Calculated properties

1. Sr5SeS4 (I4/mmm): DFT (r2SCAN) unit-cell volume 565.2 Å³, number of formula units Z 2
2. Ge5S2Te3 (Cm): hybrid DFT (HSE06) unit-cell volume 501.2 Å³, number of formula units Z 2
3. ZrSe2 (zirconium diselenide) (R-3m): rVV10 unit-cell volume (hexagonal axes) 475.2 Å³, number of formula units Z 6
4. Pt2Ni2AgRu3 (I4mm): DFT (r2SCAN) unit-cell volume 218.1 Å³, number of formula units Z 2
5. WMo3 (P4/mmm): PET-OMat-S (machine-learned potential) unit-cell volume 63.53 Å³, number of formula units Z 1
6. Heusler AlZrPd2: DFT (PBE) unit-cell volume (16 atoms) 269.8 Å³
7. MnO (manganese(II) oxide) (Pmmn): r2SCAN+U unit-cell volume 170.0 Å³, number of atoms in the cell 12, volume per atom 14.17 Å³
8. Hg5MgSe6 (R32): DFT (r2SCAN) unit-cell volume (hexagonal axes, 36 atoms) 1043 Å³, volume per atom 28.96 Å³
9. Al2In3SbTe6 (C2/m): DFT (PBEsol) unit-cell volume (24 atoms) 684.3 Å³
10. Co15Sc17 (Fm-3m): DFT (r2SCAN) unit-cell volume (Z = 4) 2040 Å³
11. NaNbO3 (P4mm): hybrid DFT (HSE06) unit-cell volume 61.65 Å³, number of atoms in the cell 5
12. Ni4LaGe (Cmmm): DFT (r2SCAN) unit-cell volume (12 atoms) 174.5 Å³